Calculated properties

With r²SCAN+rVV10, we obtain for LaH<sub>2</sub> (111) [Fm-3m] on Zr<sub>5</sub>Ge<sub>3</sub> (0001) [P6<sub>3</sub>/mcm] a work of separation of 1.76 J/m², a smallest cross-interface atomic separation of 2.07 Å and a Φ(film) − Φ(substrate) of -1.51 eV.
Calculations on Ba<sub>2</sub>HfTe<sub>2</sub>S<sub>2</sub> (I4/mmm, No. 139) with HSE06 + SOC yield an a-axis electrical conductivity per relaxation time σ/τ of the undoped material at 300 K of 4.4e-05 ×10¹⁸ per Ω m s, an a-axis electrical conductivity per relaxation time σ/τ of the undoped material at 600 K of 0.026 ×10¹⁸ per Ω m s, an a-axis electrical conductivity per relaxation time σ/τ of the undoped material at 900 K of 0.29 ×10¹⁸ per Ω m s, an undoped conductivity σ along lattice vector c divided by scattering time τ at 300 K of 2.8e-05 ×10¹⁸ per Ω m s, an undoped conductivity σ along lattice vector c divided by scattering time τ at 600 K of 0.013 ×10¹⁸ per Ω m s and an undoped conductivity σ along lattice vector c divided by scattering time τ at 900 K of 0.12 ×10¹⁸ per Ω m s.
Calculations on half-Heusler LiInSn with r²SCAN yield an average Li Bader charge of 0.88 e, an average In Bader charge of -0.38 e and an average Sn Bader charge of -0.51 e.
With r²SCAN, we obtain for CaBe2Ge2-type LaNi<sub>2</sub>As<sub>2</sub> a superconducting T<sub>c</sub> for a Coulomb pseudopotential of 0.10 of 5.0 K and a superconducting T<sub>c</sub> for a Coulomb pseudopotential of 0.16 of 3.4 K.
With r²SCAN+rVV10, we obtain for C15H9NO2 (P-1) an E above hull of 269 meV atom⁻¹, a cohesive energy (E<sub>coh</sub>) of 5.50 eV atom⁻¹ and a calculated density of 1.54 g/cc.
Calculations on Y<sub>2</sub>Rh<sub>3</sub>Ga (R-3m, No. 166) with r²SCAN yield an ε″ (interband, 3 eV) of 12 and an ε″ (interband, 5 eV) of 6.8.
With r²SCAN, we obtain for CaMgIr (Pnma, No. 62) a Mg NQCC (absolute value) of 2.88 MHz and a highest NQR transition frequency for Mg of 0.858 MHz.
Calculations on Ba<sub>2</sub>AuAl<sub>7</sub> (P-4m2, No. 115) with GGA-PBEsol yield a lowest ω<sub>opt</sub>(Γ) (< 0 if imaginary) of 28.90 1/cm, a c-axis electron-phonon resistivity at 300 K of 88.92 μΩ cm, a dimensionless electron–phonon coupling λ<sub>el</sub>-ph of 0.434 and an electron MFP at 300 K of 6.093 nm.
Calculations on C15H12N2O4 (P-1) with r²SCAN+rVV10 yield an electron effective mass m<sub>e</sub>* along the a direction of 9.2 m_0.
Calculations on Rb<sub>3</sub>Ho<sub>3</sub>ThTe<sub>8</sub> (R-3m, No. 166) with r²SCAN+rVV10 yield a formation energy from the elements of -1.59 eV atom⁻¹.
With r²SCAN+U+rVV10, we obtain for RbAg2MnBr8 (P-1) an E above hull of 44 meV atom⁻¹ and a calculated density of 4.67 g/cc.
With r²SCAN+rVV10, we obtain for MoO(P<sub>2</sub>O<sub>7</sub>) (C2/m, No. 12) an average vibrational frequency of the molybdenum atoms of 284 1/cm, an average vibrational frequency of the phosphorus atoms of 632 1/cm and an average vibrational frequency of the oxygen atoms of 516 1/cm.
Calculations on a neutral Mn vacancy in MnFeAl12 (Amm2) with r²SCAN yield a total magnetic moment change ΔM upon vacancy formation of 0.95 μ_B.
With r²SCAN+rVV10, we obtain for Rb2NaCuCl6 (Fm-3m) a mean atomic volume of 25.1 Å3/atom.
With r²SCAN+rVV10, we obtain for RbNpS<sub>3</sub> (Pm-3m, No. 221) a Np magnetic moment of 2.33 μ_B and a S magnetic moment of -0.16 μ_B.
With r²SCAN+rVV10, we obtain for P4/mbm YB4(001) on P2/c ScNbO4(010) a smallest cross-interface atomic separation of 2.24 Å and an interface dipole barrier of -0.212 eV.
Calculations on C<sub>22</sub>H<sub>18</sub>N<sub>4</sub>O<sub>4</sub> (P-1, No. 2) with r²SCAN+rVV10 yield a shear modulus G of 7.4 GPa, a Young's modulus (Y) of 19.4 GPa, a ν of 0.32, a calculated density of 1.57 g/cc, a bulk modulus of 15.9 GPa and a universal anisotropy of 3.6.
Calculations on CaCo2Ga (R-3m) with r²SCAN yield a maximum sphere-projected spin moment of 1.65 μ_B.
With HSE06+D3(BJ), we obtain for a two-dimensional crystal of ordered In<sub>0.5</sub>Ga<sub>0.5</sub>Se (bilayer, 180° twist, Se on top of Se) a calculated minimum vertical band gap of 2.116 eV.
Calculations on La<sub>2</sub>S<sub>2</sub>Se (Immm, No. 71) with WC yield a formation energy from the elements of -2.12 eV atom⁻¹.
With HSE06, we obtain for PdTi<sub>2</sub>S<sub>6</sub> (P-1, No. 2) a calculated bandgap of 1.11 eV.
With r²SCAN, we obtain for FeCo2Pt6 (C2/m) a d<sub>NN</sub>(Fe–Pt) of 2.61 Å, a d<sub>NN</sub>(Co–Pt) of 2.62 Å and a Pt–Pt nearest-neighbor distance of 2.69 Å.
Calculations on the Si<sub>Ga</sub>-Vac<sub>Ga</sub> complex in gallium arsenide with r²SCAN (remark: v_Ga can rearrange into a lower defect) yield an association energy (> 0 is attractive) for Si<sub>Ga</sub>[+] + Vac<sub>Ga</sub>[−] ⇌ (Si<sub>Ga</sub>-Vac<sub>Ga</sub>)[0] of 0.44 eV, an association energy (> 0 is attractive) for Si<sub>Ga</sub>[+] + Vac<sub>Ga</sub>[2−] ⇌ (Si<sub>Ga</sub>-Vac<sub>Ga</sub>)[−] of 0.69 eV and an association energy (> 0 is attractive) for Si<sub>Ga</sub>[+] + Vac<sub>Ga</sub>[3−] ⇌ (Si<sub>Ga</sub>-Vac<sub>Ga</sub>)[2−] of 0.88 eV.
Calculations on Ga<sub>4</sub>PBi<sub>3</sub> (R3m, No. 160) (lattice fixed to that of Ga<sub>4</sub>AsBi<sub>3</sub>) with GGA-PBEsol yield a calculated bandgap of 0.00 eV.
Calculations on amorphous Sb20Te43Se37 with r²SCAN+rVV10 (remark: a learned potential made the glass; this method failed its lab check; its conductivities tend to be low) yield a thermal conductivity at 100 K from Allen-Feldman theory of 0.141 W m⁻¹ K⁻¹, a thermal conductivity at 150 K from Allen-Feldman theory of 0.147 W m⁻¹ K⁻¹, a thermal conductivity at 200 K from Allen-Feldman theory of 0.149 W m⁻¹ K⁻¹, a thermal conductivity at 250 K from Allen-Feldman theory of 0.150 W m⁻¹ K⁻¹, a thermal conductivity at 400 K from Allen-Feldman theory of 0.152 W m⁻¹ K⁻¹ and a thermal conductivity at 500 K from Allen-Feldman theory of 0.152 W m⁻¹ K⁻¹.
With LDA, we obtain for VPt2S6 (P-3m1) (at 4 GPa) a magnetization M of 0.13 Bohr magnetons per atom.
With r²SCAN, we obtain for Mg<sub>2</sub>PdZn<sub>5</sub> (I4/mmm, No. 139) a palladium 4d density of states at the Fermi energy per eV per palladium atom of 0.16 and a zinc 3d density of states at the Fermi energy per eV per zinc atom of 0.007.
Calculations on the a-Ga<sub>0.9</sub>Sr<sub>0.1</sub>O<sub>1.45</sub>/GaN heterojunction with dielectric-dependent PBE0 (remark: a learned potential made the glass) yield a calculated band gap of the dielectric of 4.886 eV.
Calculations on a substitutionally disordered alloy of Ba<sub>0.095</sub>Sr<sub>0.905</sub>TiO<sub>3</sub> (Pm-3m, No. 221) with r²SCAN yield a heat of mixing of 0.7 meV atom⁻¹, a regular-solution interaction parameter of 0.038 eV per shared site, a calculated density of 5.19 g/cc and a unit-cell volume increase over the Vegard value of 0.4 %.
With r²SCAN+U, we obtain for SrLaNiRuO<sub>6</sub> (Pc, No. 7) (T = 600 K) a frequency at 50% cumulative lattice thermal conductivity of 51 1/cm and a frequency at 90% cumulative lattice thermal conductivity of 183 1/cm.
With r²SCAN, we obtain for ZrNiAs (Pnma, No. 62) a real part of the dielectric function at 633 nm of 5.7 and an imaginary part of the dielectric constant at a wavelength of 633 nm of 20.
Calculations on the Be<sub>B</sub> defect in Lu<sub>3</sub>B<sub>5</sub>O<sub>12</sub> (Pmna, No. 53) (Wyck. 8i, x/a = 0.2, y/b = 0.47, z/c = 0.85) with HSE06 (remark: further charges may be stable) yield a (0/−) level relative to the valence band maximum of 0.79 eV and a (0/−) level's depth below the conduction band minimum of 6.38 eV.